First-principles data

CuMoF₆ in P-1 by r²SCAN+U => energy above hull (E_hull) 0.0 meV atom⁻¹, crystallographic density D_x 4.41 g/cm^3
Cu2MnCl6 in P21/c by r²SCAN+U => energy above hull (E_hull) 71 meV atom⁻¹, crystallographic density D_x 3.40 g/cm^3
HfMoS₃Te in P3m1 by r²SCAN+rVV10 => lowest zone-centre optic mode frequency (negative when imaginary) 23.25 cm⁻¹
GaVO₄ in Pnc2 by DFT-r2SCAN => wavenumber of the most intense Raman band 767 cm⁻¹, Raman peak area percent (strongest line) 25, Raman efficiency dS/dΩ of the most intense line 1200 ×10⁻⁹ per cm per sr, Raman scattering efficiency integrated over the whole spectrum 4900 ×10⁻⁹ per cm per sr, orientationally averaged clamped-ion permittivity 6.23
Ba2Al7Sn in P-4m2 by DFT-r2SCAN => barium 5p occupation number per atom 5.9, occupied Ba 5p band center relative to the Fermi level -13.90 eV, aluminum 3p occupation number per atom 2.3, occupied Al 3p band center relative to the Fermi level -3.05 eV, tin 5s occupation number per atom 1.4, occupied Sn 5s band center relative to the Fermi level -7.71 eV
Hf₃S₃Se₂Te in P3m1 by rVV10 => lowest zone-centre optic mode frequency (negative when imaginary) 18.06 cm⁻¹
Sr₃GeS₄ in Pmn2₁ by r²SCAN+rVV10 => first-order pressure coefficient of the electronic gap -56.5 meV/GPa, calculated band-gap deformation potential dE_g/d ln V 2.64 eV, calculated change in the smallest direct energy gap per unit volumetric strain 2.64 eV, bulk modulus 46.8 GPa
La₂Cu₂O₅ in C2/m, temp. 300 K by DFT-r2SCAN => lattice thermal conductivity κ_L 5.2 W/mK, k_L (no isotope scattering) 5.2 W/mK, phonon thermal conductivity κ_ph in grains of size 100 nm 3.5 W/mK, thermal diffusivity of the lattice 2.1 mm²/s, C_V/V 2.49 MJ/(m³ K), heat-capacity-weighted anharmonic linewidth (% of frequency) 2.8
LaInTe₂ in Amm2 by r²SCAN+rVV10 => electron band mass 0.16 m0
hexagonal BN(0001) deposited on orthorhombic Sb₂S₃(100) by r²SCAN+rVV10 with HSE06 band edges => band offset VBM(film) − VBM(substrate) -1.34 eV, band offset CBM(film) − CBM(substrate) 2.39 eV
Cs₃As₂Cl₉ in P-3m1 by r²SCAN+rVV10 => volume per atom 29.5 Å^3/atom
1L α-In₂Se₃ (octahedral In down)/Rh(111) interface by r²SCAN+rVV10 => rigid work of separation 1.853 J/m2, interlayer spacing at the contact 2.152 Å, contact work function 5.231 eV, vacuum level shift on adding the 2D layer -1.165 eV
Sc₃CrO₆ in R-3 by rev-vdW-DF2 (remark: without LO-TO splitting) => maximum zone-center phonon frequency (no LO-TO splitting) 674 cm⁻¹
Y₂Co₂Ga in P4/mbm, neutral Co antisite on the Ga site (Co_Ga), 30 atoms per supercell, pure elements as reference by DFT-r2SCAN => formation energy E_f 1.77 eV
Pmn21 Cu2ZnSiS4(110) on P42/mnm MnF2(101) by r²SCAN+rVV10 => ideal work of separation (W_sep) 0.41 J/m2, minimum interfacial distance 2.09 Å, dipole potential step across the interface 0.04 eV
C22H32S4 in P-1 by r²SCAN+rVV10 shifted to the HSE06 gap => calculated offset of the absorption onset above the band gap 0.14 eV, lowest photon energy with direct absorption coefficient α_dir ≥ 10 μm⁻¹ 3.21 eV, optical absorption coefficient for vertical transitions at a wavelength of 589 nm 0.00 per μm, maximum theoretical PV efficiency for a 0.5-micrometer-thick absorber (direct absorption only) 7.5 %